Calculated properties

Task: estimate the r2SCAN+DMFT at 600 K with a fixed double counting result for CoOs3 [Pm-3m].
Answer: resistivity's change with a tenth of the assumed scattering rate 89 %

Q: What does r2SCAN+DMFT at 600 K with a fixed double counting give for B2 FeCo [Pm-3m] (double counting: fixed, bands: r2scan, kelvin: 600)?
A: The resistivity's change with a tenth of the assumed scattering rate is 9 %, the paramagnet's power factor at 600 K by DMFT is 0.2 μW/(cm K²) and the paramagnet's electronic thermal conductivity at 600 K by DMFT is 18.5 W/(m K).